Simulation summary

r²SCAN+rVV10 predicts that Ca$_{3}$In$_{5}$Br$_{12}$ (P$\bar{6}$2m, hexagonal) has a plasma frequency of 1.26 eV, a rms Fermi velocity of 3.34 ×10⁵ m/s, a resistivity times mean free path of 106 ×10⁻¹⁶ Ω m², a lowest plasma frequency of 0.72 eV, a highest plasma frequency of 1.93 eV and a resistivity times mean free path along best axis of 47.6 ×10⁻¹⁶ Ω m².
r2SCAN meta-GGA predicts that MgCo (Fd$\bar{3}$m, cubic) has a plasma frequency of 4.68 eV, a rms Fermi velocity of 4.10 ×10⁵ m/s, a resistivity times mean free path of 14.6 ×10⁻¹⁶ Ω m² and a spin polarisation of current of 90 %.